Simulation summary

Q: What does DFT (r2SCAN) give for tetragonal Rb₄KF₅ (space group #87)?
A: The calculated least direct gap is 6.46 eV.

Task: estimate the DFT (r2SCAN) result for monoclinic Ti₆C₃N₂ (space group #12).
Answer: formation energy -1.42 eV per atom

Q: What does r2SCAN+rVV10 give for rhombohedral Ba₈SrSb₆ (space group #148) (at 600 K)?
A: The frequency below which heat is carried (50%) is 23 cm-1 and the frequency below which heat is carried (90%) is 73 cm-1.

Task: estimate the DFT (PBEsol) result for orthorhombic Al₅P₄As (space group #44).
Answer: lowest optical phonon at the zone centre (negative if imaginary) 87.07 cm⁻¹

Q: What does vdW-DF-cx give for triclinic LiCdInTe₂Se (space group #1) (P1 order with 56% unlike pairs)?
A: The electron effective mass is 0.13 electron masses.

Task: estimate the r2SCAN with HSE06 band edges result for a gadolinium atom occupying a silver lattice site in triclinic Ag₂VO₂(AsO₄) (space group #2) (site 2i at 0.11 0.39 0.21) (remark: further charges may be stable; 4f levels left out).
Answer: transition level above valence band (+2/+1) 1.90 eV and transition level below conduction band (+2/+1) 1.01 eV

Task: estimate the DFT (r2SCAN) result for orthorhombic Y₂Pt₃Si₂ (space group #55).
Answer: nearest neighbours (Pt–Si) 2.48 Å and nearest neighbours (Y–Si) 2.95 Å

Q: What does r2SCAN+rVV10 give for La2YP3 (space group I4/mmm)?
A: The wavelength (dip in reflectance) is 510 nm and the reflectance (dip in reflectance) is 31 %.

Task: estimate the DFT (r2SCAN) result for tetragonal Y₂NiN₂ (space group #139) (remark: metallic, and in good metals electrons carry most of the heat).
Answer: bulk over shear modulus 1.68, longitudinal sound speed 6.68 km/s, transverse sound speed 3.85 km/s, mean sound speed 4.27 km/s, Debye temperature 525 K and minimum lattice thermal conductivity 1.4 W/(m K)

Q: What does DFT (r2SCAN) give for cubic Co₂TiGa (space group #225)?
A: The largest atomic moment is 1.18 μB, the magnetisation is 0.00 T, the size of the spin polarisation at Fermi level is 0.00 % and the lead of parallel spins over the best other order is -43 meV per magnetic atom.
Measurements on Co2TiGa (Fm-3m) find a saturation moment per atom of 0.188 μB (at 4.2 or 5 K).

Task: estimate the PBE0 result for rhombohedral TiSHI (space group #160).
Answer: calculated smallest direct gap 2.745 eV

Task: estimate the DFT (r2SCAN) result for tetragonal Y₅Ru₂In (space group #140).
Answer: electrons per atom (filled shells, Y 4d) 1.9, band centre from the Fermi level (filled shells, Y 4d) -1.85 eV, electrons per atom (filled shells, Ru 4d) 7.6, band centre from the Fermi level (filled shells, Ru 4d) -1.93 eV, electrons per atom (filled shells, In 5s) 1.2 and band centre from the Fermi level (filled shells, In 5s) -5.79 eV

Q: What does r2SCAN with HSE06 band edges give for a chlorine vacancy in hexagonal calcium chloride hydroxide (space group #186) (in the growth that favours it most) (remark: further charges may be stable)?
A: The formation energy with Fermi level at valence band top (charge +1) is -2.49 eV, the formation energy with Fermi level at valence band top (charge 0) is 2.67 eV and the formation energy with Fermi level at valence band top (charge -1) is 8.84 eV.

Q: What does rVV10 give for the (0001) hexagonal Pd₃In surface (space group #194) (9.1 Å film) (remark: doubtful: it includes the strain energy of another functional's geometry)?
A: The surface energy is 1.37 J/m².

Q: What does r2SCAN+rVV10 give for BiCuP2Se6 (space group R-3)?
A: The elastic constant (C15) is -5.6 GPa.

Task: estimate the DD-RSH-CAM result for Ba on Mo's site in 2H-MoS2 (space group P63/mmc) (remark: further charges may be stable).
Answer: transition level above valence band (+1/0) 0.01 eV, transition level below conduction band (+1/0) 1.47 eV, transition level above valence band (0/-1) 0.30 eV, transition level below conduction band (0/-1) 1.18 eV, transition level above valence band (-1/-2) 1.27 eV and transition level below conduction band (-1/-2) 0.21 eV

Task: estimate the PBEsol+DMFT result for cubic NbAl (space group #227).
Answer: largest lasting moment of a d shell in the paramagnet 0.136 μB, largest instantaneous moment of a d shell 1.712 μB and mass enhancement of the quasiparticles 1.115

Q: What does DFT (r2SCAN) give for tetragonal LaPuCd₂Sb₂O₂ (space group #99)?
A: The sizes of spin moments (with spin-orbit coupling, Pu) is 4.23 μB.

Q: What does r2SCAN+U give for hexagonal ZnNi₃O₄ (space group #194)?
A: The formation energy is -1.21 eV per atom.

Q: What does HSE06 + SOC give for electrons in triclinic LiC₅H₃O₂N₄·2H₂O (space group #1)?
A: The Seebeck coefficient at 300 K (doping 1e+18 per cm³) is -622 μV/K, the Seebeck coefficient at 300 K (doping 1e+19 per cm³) is -424 μV/K, the Seebeck coefficient at 300 K (doping 1e+20 per cm³) is -229 μV/K and the Seebeck coefficient at 300 K (doping 1e+21 per cm³) is -61 μV/K.

Q: What does r2SCAN+rVV10 with dielectric-dependent hybrid r2SCAN band edges give for a CuCl(110)/GaP(110) heterostructure (remark: not checked against measurements)?
A: The valence offset (film less substrate) is -0.55 eV and the conduction offset (film less substrate) is 0.19 eV.

Task: estimate the a learned potential result for amorphous Si79Al14La7 oxide.
Answer: density 2.534 g/cm³, number density 66.952 atoms/nm³ and mean coordination of the cations 4.193

Task: estimate the DFT (r2SCAN) result for tetragonal MgCu₅Ge₂ (space group #123).
Answer: states at the Fermi level 0.21 per eV per atom

Q: What does DFT (r2SCAN) give for MgNiIn (space group Fddd)?
A: The states at the Fermi level is 0.25 per eV per atom.

Task: estimate the DFT (r2SCAN) result for the (1 1 2) monoclinic Ag₃In(PO₄)₂ surface (space group #12) (outermost layer O, subsurface O, O and O).
Answer: outer atoms move out from slab middle (O) -0.17 Å

Task: estimate the DFT (r2SCAN) result for the (0001) surface of Li8GeO6 (space group P63cm) (remark: may be polar).
Answer: surface energy 0.71 J/m²

Q: What does DFT (r2SCAN) give for monoclinic samarium orthophosphate (at 600 K)?
A: The frequency below which heat is carried in 100 nm grains (50%) is 70 cm-1 and the frequency below which heat is carried in 100 nm grains (90%) is 547 cm-1.

Task: estimate the DFT (r2SCAN) result for orthorhombic Ni₈GeP₂ (space group #71).
Answer: field gradient Vzz (Ge) 4.74 ×10²¹ V/m², field gradient's asymmetry (Ge) 0.00, quadrupole coupling size (Ge) 22.5 MHz, highest NQR line (Ge) 3.75 MHz, field gradient Vzz (P) -1.74 ×10²¹ V/m² and field gradient's asymmetry (P) 0.64

Q: What does GAM give for Nb3Al5 (space group Cmmm)?
A: The formation energy is -0.33 eV per atom.

Q: What does DFT (r2SCAN) give for trigonal ThCoAs (space group #164)?
A: The volume is 19.4 Å³ per atom.

Task: estimate the DFT (r2SCAN) result for tetragonal RhIr₂Ga₄ (space group #139).
Answer: unscreened plasma energy of free electrons 4.87 eV, least unscreened plasma energy over polarisations 4.19 eV, lowest plasmon 19.94 eV, sunlight absorbed by an opaque piece 39 %, daylight through a 10 nm film 24 % and width of hyperbolic range 0.00 eV

Q: What does DFT (PBEsol) give for monoclinic Mg₄Y₃Cu₂ (space group #12)?
A: The volume is 23.0 Å³ per atom.